First-principles data

r²SCAN run on Ba8AgAu2N in Cmmm, orthorhombic finished: interband ε2 at 3 eV = 3.4, interband ε2 at 5 eV = 3.5
r²SCAN run on Li2RhH4 in I4/mmm, tetragonal finished: interband ε2 at 3 eV = 1.0, interband ε2 at 5 eV = 3.6
r²SCAN run on La2PdAu3Al4 in P-4m2 finished: interband ε2 at 3 eV = 6.4, interband ε2 at 5 eV = 8.2
r²SCAN run on MgNi8 in I4/mmm, tetragonal finished: interband ε2 at 0.5 eV = 100, interband ε2 at 0.75 eV = 43, interband ε2 at 1 eV = 39, interband ε2 at 1.25 eV = 34, interband ε2 at 1.5 eV = 29, interband ε2 at 2 eV = 20
r2SCAN+rVV10 run on Sr2GaSnAs in P21/m finished: interband ε2 at 0.5 eV = 0.03, interband ε2 at 0.75 eV = 3.7, interband ε2 at 1 eV = 12, interband ε2 at 1.25 eV = 15, interband ε2 at 1.5 eV = 13, interband ε2 at 2 eV = 9.7
r2SCAN+rVV10 run on LiYbBi in Pnma, orthorhombic finished: interband ε2 at 3 eV = 21, interband ε2 at 5 eV = 7.9
r²SCAN run on LaMg2Cu in Cmcm finished: interband ε2 at 3 eV = 5.8, interband ε2 at 5 eV = 5.5
r²SCAN run on Sc4Pt3Au in R-3m, rhombohedral finished: interband ε2 at 3 eV = 3.4, interband ε2 at 5 eV = 15
r²SCAN run on BaCaAu5Si2 in P4/mmm, tetragonal finished: interband ε2 at 3 eV = 13, interband ε2 at 5 eV = 5.0
r²SCAN run on Pt9Cu2In in P4/mmm finished: interband ε2 at 0.5 eV = 122, interband ε2 at 0.75 eV = 73, interband ε2 at 1 eV = 56, interband ε2 at 1.25 eV = 37, interband ε2 at 1.5 eV = 30, interband ε2 at 2 eV = 20
r²SCAN run on Pd5Sn7 in I4mm finished: interband ε2 at 3 eV = 12, interband ε2 at 5 eV = 7.5
r²SCAN run on AgZn in Cm, monoclinic finished: interband ε2 at 0.5 eV = 65, interband ε2 at 0.75 eV = 46, interband ε2 at 1 eV = 41, interband ε2 at 1.25 eV = 25, interband ε2 at 1.5 eV = 16, interband ε2 at 2 eV = 14
r²SCAN run on Ca3Au in Cmcm, orthorhombic finished: interband ε2 at 0.5 eV = 55, interband ε2 at 0.75 eV = 39, interband ε2 at 1 eV = 30, interband ε2 at 1.25 eV = 16, interband ε2 at 1.5 eV = 8.5, interband ε2 at 2 eV = 7.2
r²SCAN run on TiMoS3 in P21/m, monoclinic finished: interband ε2 at 3 eV = 9.4, interband ε2 at 5 eV = 9.8
r²SCAN run on MgPdPt2B in P4/mmm, tetragonal finished: interband ε2 at 3 eV = 8.6, interband ε2 at 5 eV = 5.8
r²SCAN run on Ca3Zn8Ga in R3m, rhombohedral finished: interband ε2 at 0.5 eV = 151, interband ε2 at 0.75 eV = 89, interband ε2 at 1 eV = 58, interband ε2 at 1.25 eV = 44, interband ε2 at 1.5 eV = 40, interband ε2 at 2 eV = 20
r²SCAN run on ZrTi2AgC in P4/mmm finished: interband ε2 at 0.5 eV = 16, interband ε2 at 0.75 eV = 23, interband ε2 at 1 eV = 20, interband ε2 at 1.25 eV = 23, interband ε2 at 1.5 eV = 22, interband ε2 at 2 eV = 23
r²SCAN run on Ca3Ga2 in Immm, orthorhombic finished: interband ε2 at 0.5 eV = 8.1, interband ε2 at 0.75 eV = 18, interband ε2 at 1 eV = 25, interband ε2 at 1.25 eV = 30, interband ε2 at 1.5 eV = 24, interband ε2 at 2 eV = 15
r²SCAN run on Cr5Fe in Cmmm, orthorhombic finished: interband ε2 at 3 eV = 27, interband ε2 at 5 eV = 11
r²SCAN run on Zr3Ta2C5 in R-3m, rhombohedral finished: interband ε2 at 3 eV = 11, interband ε2 at 5 eV = 13
r²SCAN run on Au7InAl2 in I4/mmm finished: interband ε2 at 3 eV = 5.8, interband ε2 at 5 eV = 4.3
r²SCAN run on MnZn in P4/nmm, tetragonal finished: interband ε2 at 3 eV = 15, interband ε2 at 5 eV = 9.0
r²SCAN run on Mg2Au8Sn in Immm, orthorhombic finished: interband ε2 at 0.5 eV = 119, interband ε2 at 0.75 eV = 76, interband ε2 at 1 eV = 41, interband ε2 at 1.25 eV = 34, interband ε2 at 1.5 eV = 25, interband ε2 at 2 eV = 18
r²SCAN run on Ca4ZnAl in P4/mmm finished: interband ε2 at 0.5 eV = 66, interband ε2 at 0.75 eV = 34, interband ε2 at 1 eV = 27, interband ε2 at 1.25 eV = 20, interband ε2 at 1.5 eV = 13, interband ε2 at 2 eV = 7.1
r²SCAN run on Co2NbGa in Fm-3m, cubic finished: interband ε2 at 0.5 eV = 12, interband ε2 at 0.75 eV = 13, interband ε2 at 1 eV = 12, interband ε2 at 1.25 eV = 12, interband ε2 at 1.5 eV = 9.9, interband ε2 at 2 eV = 18
r²SCAN run on TaNbAl2 in P4/mmm finished: interband ε2 at 0.5 eV = 95, interband ε2 at 0.75 eV = 64, interband ε2 at 1 eV = 41, interband ε2 at 1.25 eV = 28, interband ε2 at 1.5 eV = 22, interband ε2 at 2 eV = 18
r²SCAN run on Au6InGa in P4/mmm, tetragonal finished: interband ε2 at 3 eV = 9.0, interband ε2 at 5 eV = 5.5
r²SCAN run on Y3Rh9B2As in P-3m1, trigonal finished: interband ε2 at 3 eV = 14, interband ε2 at 5 eV = 8.2
r²SCAN run on Sc3Zr3TiN8 in R-3m, rhombohedral finished: interband ε2 at 3 eV = 9.6, interband ε2 at 5 eV = 8.0
r²SCAN run on VNi9Ga2 in P4/mmm, tetragonal finished: interband ε2 at 0.5 eV = 49, interband ε2 at 0.75 eV = 65, interband ε2 at 1 eV = 75, interband ε2 at 1.25 eV = 72, interband ε2 at 1.5 eV = 58, interband ε2 at 2 eV = 31
r²SCAN run on La3Ga11 in Immm, orthorhombic finished: interband ε2 at 3 eV = 19, interband ε2 at 5 eV = 6.4
r²SCAN run on SrAu6Ge in R-3m, rhombohedral finished: interband ε2 at 3 eV = 9.6, interband ε2 at 5 eV = 4.7